Computed values

rhombohedral Na3Sc3CrSe8 [R-3m, #166] by r2SCAN meta-GGA => magnetization M 0.0 μ_B/atom
NaSr7Ru2O12 [R32] by r2SCAN meta-GGA => magnetization M 0.0 μ_B/atom
TaAsTe [Immm] by r2SCAN+rVV10 => magnetization M 0.0 μ_B/atom
monoclinic Fe2HBr8 [C2/m, #12] by r2SCAN+U+rVV10 => magnetization M 0.0 μ_B/atom
Y5PdSb2 [Pnma] by r2SCAN+rVV10 => magnetization M 0.2 μ_B/atom
Y2BiSe [P63/mmc] by r2SCAN meta-GGA => magnetization M 0.0 μ_B/atom
ZrCrSe4 [P2/m] by r2SCAN+rVV10+SOC => magnetization M 0.4 μ_B/atom
CaPt3O7 [R-3] by r2SCAN meta-GGA => magnetization M 0.0 μ_B/atom
AlV2O4 [Pmma] by r2SCAN meta-GGA (remark: the magnetic order is undecided) => magnetization M 0.0 μ_B/atom
Ga4SnSb2Te [I-4] by r2SCAN+rVV10 => magnetization M 0.0 μ_B/atom
Ba3BiPd2O9 [C2/c] by r2SCAN meta-GGA => magnetization M 0.0 μ_B/atom
LaTaVGe2 [I-4m2] by r2SCAN meta-GGA => magnetization M 0.0 μ_B/atom